monoclinic calcium pyroantimonate [P21] by DFT (r2SCAN) -> mean distance from the Sb site to its 6 nearest neighbours 1.997 Å